Calculated properties

BiNi3O6 (R3, rhombohedral) by r2SCAN+U → unit cell volume (hexagonal axes) 320.4 Å³, number of formula units Z 3, volume per atom 10.68 Å³